First-principles data

r2SCAN run on TiW3 in R-3m, #166 finished: shear modulus μ = 97 GPa, Young's modulus = 258 GPa
r2SCAN run on Zr4Zn2In5 in P2/m, #10 finished: shear modulus μ = 58.6 GPa, Young's modulus = 147 GPa, lateral contraction ratio ν = 0.25, density = 7.74 g/cm3, bulk modulus B = 97.8 GPa, A^U = 0.20
r2SCAN run on Mg2MnTiN4 in P2/m finished: shear modulus μ = 171 GPa, Young's modulus = 407 GPa, lateral contraction ratio ν = 0.19, density = 4.57 g/cm3, bulk modulus B = 215 GPa, A^U = 0.08
r2SCAN run on alpha-Ca3N2 finished: shear modulus μ = 36 GPa, Young's modulus = 93 GPa